Simulation summary

[DD-r2SCANH] Be4B6O13 (I-43m): calculated bandgap = 10.68 eV